Calculated properties

1. fresnoite (TiBa2Si2O8), terbium atom occupying a barium lattice site (Tb_{Ba}), at the defect's most favorable μ limit: r2SCAN with HSE06 band edges (remark: further charges may be stable) midgap formation energy -0.33 eV
2. SnSr2 [No. 62], tin vacancy defect (Vac_{Sn}), at the defect's most favorable μ limit: r2SCAN with HSE06 band edges (remark: further charges may be stable) midgap formation energy 0.50 eV
3. Ta6O19Te2 [No. 176], tellurium self-interstitial (Te_{i}), at the defect's most favorable μ limit: r2SCAN+rVV10 with HSE06 band edges (remark: further charges may be stable) midgap formation energy 1.71 eV
4. Ag2ZnGeSe4 [I-4], Al on Ge's site, in the growth that favours it most: r2SCAN with HSE06 band edges midgap formation energy 0.27 eV
5. In2Ba3O6 [No. 139], antisite indium on the barium sublattice (In_{Ba}), 2a site, fractional coordinates 0, 0, 0, growth limit where the defect forms most readily: r2SCAN with HSE06 band edges midgap formation energy 0.31 eV
6. ZrP2S6 [No. 84], arsenic atom occupying a sulfur lattice site (As_{S}), Wyckoff site 4j, x = 0.18, y = 0.84, z = 0, optimal growth conditions for forming the defect: r2SCAN with HSE06 band edges midgap formation energy 1.44 eV
7. AgC6F5 [No. 63], hydrogen in an interstitial position (H_{i}), at the defect's most favorable μ limit: r2SCAN+rVV10 with HSE06 band edges midgap formation energy 1.81 eV
8. perovskite SrHfS3 [Pnma], Co on Hf's site, in the growth that favours it most: r2SCAN with HSE06 band edges midgap formation energy 1.56 eV
9. NbAg3Se2S2 [No. 35], promethium atom occupying a silver lattice site (Pm_{Ag}), 4c site (0.25, 0.25, 0.5), most favorable growth conditions for this defect: r2SCAN+rVV10 with HSE06 band edges (remark: further charges may be stable) midgap formation energy 3.42 eV
10. Zr3Ca2O8 [No. 12], oxygen self-interstitial (O_{i}), at the defect's most favorable μ limit: r2SCAN with HSE06 band edges midgap formation energy 2.04 eV
11. RuVAs [No. 216], tellurium atom occupying an arsenic lattice site (Te_{As}), at the defect's most favorable μ limit: r2SCAN with HSE06 band edges (remark: further charges may be stable) midgap formation energy 0.87 eV
12. BiCu3S3 [P212121], F on S's site, site 4a at 0.09 0.81 0.43, in the growth that favours it most: r2SCAN with HSE06 band edges midgap formation energy 1.40 eV
13. InMg2AgSe4 [No. 8], silver vacancy defect (Vac_{Ag}), at the defect's most favorable μ limit: r2SCAN+rVV10 with HSE06 band edges midgap formation energy 0.50 eV
14. SmSeO₃Cl [Pnma, No. 62], magnesium atom occupying a samarium lattice site, in equilibrium with the phases into which the crystal would decompose: r2SCAN with HSE06 band edges (remark: further charges may be stable) midgap formation energy 0.71 eV
15. Y2S3 [Pnma], Mg on Y's site, site 4c at 0.01 0.25 0.19, in the growth that favours it most: r2SCAN with HSE06 band edges midgap formation energy 1.10 eV
16. GeS2 [No. 122], phosphorus atom occupying a sulfur lattice site (P_{S}), at the defect's most favorable μ limit: r2SCAN with HSE06 band edges midgap formation energy 1.24 eV
17. Ba3V2O8 [R-3m], V vacancy, in the growth that favours it most: r2SCAN with HSE06 band edges midgap formation energy 3.53 eV
18. orthorhombic Ba2SiO4 [No. 62], phosphorus atom occupying a silicon lattice site (P_{Si}), at the defect's most favorable μ limit: r2SCAN with HSE06 band edges (remark: further charges may be stable) midgap formation energy -0.94 eV
19. Y2(CN2)3 [C2/m], N vacancy, site 4i at 0.31 0 0.67, in equilibrium with the phases into which the crystal would decompose: r2SCAN with HSE06 band edges (remark: further charges may be stable) midgap formation energy 1.49 eV
20. Sn3In4O12 [No. 1], oxygen vacancy defect (Vac_{O}), 1a site, fractional coordinates 0.57, 0.1, 0.46, growth limit where the defect forms most readily: r2SCAN with HSE06 band edges (remark: further charges may be stable) midgap formation energy -2.00 eV
21. W3Sc2O12 [No. 60], magnesium atom occupying a scandium lattice site (Mg_{Sc}), at the defect's most favorable μ limit: r2SCAN with HSE06 band edges midgap formation energy 0.86 eV
22. ordered Mg0.5Hg0.5SnP2 [No. 82], mercury vacancy defect (Vac_{Hg}), at the defect's most favorable μ limit: r2SCAN+rVV10 with HSE06 band edges (remark: further charges may be stable) midgap formation energy 2.22 eV
23. La4Si2O7S3 [No. 141], lanthanum vacancy defect (Vac_{La}), lattice site 16h, frac. coords 0 0.01 0.34, in the growth limit where the defect forms most readily: r2SCAN with HSE06 band edges midgap formation energy 0.28 eV
24. InZn3CuS5 [No. 1], antisite zinc on the indium sublattice (Zn_{In}), 1a site, fractional coordinates 0.5, 0.06, 0.8, growth limit where the defect forms most readily: r2SCAN with HSE06 band edges midgap formation energy -0.01 eV
25. rhombohedral BiAgSe2 [No. 166], strontium atom occupying a silver lattice site (Sr_{Ag}), at the defect's most favorable μ limit: r2SCAN with HSE06 band edges (remark: further charges may be stable) midgap formation energy 0.49 eV
26. TaOI2 [No. 12], oxygen vacancy defect (Vac_{O}), reservoirs: phases into which the host would decompose: r2SCAN+rVV10 with HSE06 band edges midgap formation energy 1.96 eV
27. CdCu2GeTe2Se2 [No. 42], antisite selenium on the tellurium sublattice (Se_{Te}), at the defect's most favorable μ limit: r2SCAN+rVV10 with HSE06 band edges midgap formation energy -0.03 eV
28. MgCu2GeTe4 [No. 121], chromium atom occupying a magnesium lattice site (Cr_{Mg}), at the defect's most favorable μ limit: r2SCAN+rVV10 with HSE06 band edges (remark: further charges may be stable) midgap formation energy 0.90 eV
29. In2S3 [No. 141], tin atom occupying an indium lattice site (Sn_{In}), 8c site (0, 0, 0), most favorable growth conditions for this defect: r2SCAN with HSE06 band edges (remark: further charges may be stable) midgap formation energy -0.35 eV
30. Cu3PSe2S2 [Pmn21], As on S's site, in the growth that favours it most: r2SCAN with HSE06 band edges midgap formation energy 0.73 eV
31. clinoenstatite (MgSiO3) [No. 14], nitrogen atom occupying an oxygen lattice site (N_{O}), Wyckoff 4e, fractional coordinates (0.39, 0.22, 0.51), defect formation energy minimized over allowed chemical potentials: r2SCAN with HSE06 band edges midgap formation energy 1.70 eV
32. Zn2SrAs2 [No. 164], hydrogen in an interstitial position (H_{i}), at the defect's most favorable μ limit: r2SCAN with HSE06 band edges midgap formation energy 1.55 eV